First-principles data

When Cu2Mn6MgBa3As6Te2 (Imm2) (transition: Curie) is calculated with r2SCAN fit to orders, Monte Carlo, the TC (energy-mapping method) is 314 K.